DFT results

Q: What does r²SCAN+rVV10 give for FeCo(110) on top of barium calcium tungstate (112) (remark: this method failed a lab check: work of separation)?
A: The work of separation is 1.63 J/m².

Q: What does r²SCAN+rVV10 give for rubidium calcium fluoride (110) on top of copper gallium telluride (110)?
A: The work of separation is 0.67 J/m², the shortest distance across is 1.94 Å and the interface dipole is -0.23 eV.

Q: What does r²SCAN+rVV10 give for Si<sub>3</sub>Ge(210) [diamond structure (310)] on top of tetragonal lead titanate (100)?
A: The work of separation is 1.30 J/m², the shortest distance across is 1.69 Å and the interface dipole is 1.31 eV.

Task: estimate the r²SCAN+rVV10 result for PtCoO<sub>2</sub>(01-12) on top of MgO<sub>2</sub>H<sub>2</sub>(0001) (remark: this method failed a lab check: work of separation).
Answer: work of separation 0.483 J/m²

Q: What does r²SCAN+rVV10 give for potassium tantalate (110) on top of gallium arsenide (110)?
A: The work of separation is 0.977 J/m², the shortest distance across is 1.99 Å and the interface dipole is -1.25 eV.

Task: estimate the r²SCAN+rVV10 result for lanthanum oxybromide (001) on top of calcium magnesium nitride (0001).
Answer: work of separation 0.281 J/m², shortest distance across 2.90 Å and interface dipole -0.0309 eV

Q: What does r²SCAN+rVV10 give for Cu(111) on LaAlO3(10−10) (rhombohedral perovskite structure) (remark: this method failed a lab check: a work of adhesion's change between two substrates)?
A: The work of separation is 0.960 J/m², the work of adhesion (at most twice the metal's surface energy) is 0.958 J/m² and the contact angle is 119 degrees.

Q: What does r²SCAN+rVV10 give for germanium(100) on top of zinc tin arsenide (100), lattice match 3?
A: The work of separation is 1.21 J/m², the shortest distance across is 2.48 Å and the interface dipole is -0.23 eV.

Task: estimate the r²SCAN+rVV10 result for Sr<sub>3</sub>SiO(010) on top of KHgF<sub>3</sub>(100).
Answer: work of separation 3.52 J/m², shortest distance across 2.29 Å and interface dipole -1.54 eV

Q: What does r²SCAN+rVV10 give for indium tantalate (010) on top of indium borate (10-11)?
A: The work of separation is 1.47 J/m², the shortest distance across is 2.10 Å and the interface dipole is 0.266 eV.

Q: What does r²SCAN+rVV10 give for hexagonal carbon(0001) on top of cubic zirconia(111) (remark: this method failed a lab check: work of separation)?
A: The work of separation is 0.389 J/m².

Q: What does r²SCAN+rVV10 give for magnesium germanium arsenide (001) on top of cubic cadmium sulfide (100)?
A: The work of separation is 2.09 J/m² and the shortest distance across is 2.36 Å.